DFT results

With hybrid DFT (HSE06), we obtain for Li₂₄Zr₆O₁₉(O₂)₅ (P1) a computed smallest direct gap of 4.59 eV. With r2SCAN with HSE06 band edges, we obtain for a Vac_S center in Cu₆SnWS₈ (F4̄3m) (at (0.38, 0.38, 0.38), Wyckoff 16e, for the growth condition that minimizes the defect's E_f) (remark: further charges may be stable) a formation energy (E_F = E_g/2) of 1.35 eV.